r2SCAN run on ThSi2-type BaGe2 (space group I41/amd) finished: interband ε2 (0.5 eV) = 34, interband ε2 (0.75 eV) = 28, interband ε2 (1 eV) = 31, interband ε2 (1.25 eV) = 24, interband ε2 (1.5 eV) = 21, interband ε2 (2 eV) = 9.2
HSE06 + spin-orbit coupling run on orthorhombic TaPtS5 (space group Cmcm, orthorhombic) finished: undoped conductivity over relaxation time (300 K) = 120 ×10¹⁸ per Ω m s, undoped conductivity over relaxation time (600 K) = 120 ×10¹⁸ per Ω m s, undoped conductivity over relaxation time (900 K) = 120 ×10¹⁸ per Ω m s
r2SCAN+U run on tetragonal NaBiCu2F8 (space group I422, tetragonal) finished: field gradient Vzz (F) = 8.35 ×10²¹ V/m², field gradient's asymmetry (F) = 0.53
HSE06 run on ScCu4Au (space group F-43m), on the lattice of ScNi4Au finished: lowest optical phonon at the zone centre (negative if imaginary) = 97.44 cm⁻¹
HSE06 run on RaLuFe4O7 (space group P1) finished: calculated band gap = 2.11 eV
r2SCAN run on rhombohedral YMgPd4Zn2 (space group R-3m, rhombohedral) (remark: elastically unstable) finished: density = 8.49 g/cm³
r2SCAN with HSE06 band edges run on orthorhombic Cu2O3 (space group Fdd2, orthorhombic), vanadium dopant on a Cu site, in equilibrium with the phases into which the crystal would decompose (remark: further charges may be stable) finished: formation energy with Fermi level at valence band top (charge +2) = -1.52 eV, formation energy with Fermi level at valence band top (charge +1) = -0.31 eV
r2SCAN run on Si, Te_{Si}-Zn_{Si} associate finished: binding energy (positive if they attract) (Te_Si(+2) + Zn_Si(-1) → Te_Si–Zn_Si(+1)) = 1.77 eV, binding energy (positive if they attract) (Te_Si(+2) + Zn_Si(-2) → Te_Si–Zn_Si(0)) = 2.29 eV
r2SCAN run on monoclinic Hf2Pd3 (space group C2/m, monoclinic) finished: interband ε2 (3 eV) = 12, interband ε2 (5 eV) = 13
HSE06 run on tetragonal NaAgO (space group I4/mmm, tetragonal) finished: electronic permittivity = 3.84, refractive index = 1.96, birefringence = 0.199, reflectance below the gap = 0.105, electronic polarisability = 5.93 Å³ per formula unit
r2SCAN+rVV10 run on C10H6CdN10O6 (space group C2/c) finished: bulk over shear modulus = 2.65, longitudinal sound speed = 3.70 km/s, transverse sound speed = 1.85 km/s, mean sound speed = 2.08 km/s, Debye temperature = 277 K, minimum lattice thermal conductivity = 0.83 W/(m K)
r2SCAN with HSE06 band edges run on Ba4Hf3O10 (space group I4/mmm), N on O's site, site 4c at 0 0.5 0 finished: zero phonon line (electron capture at charge 0) = 3.12 eV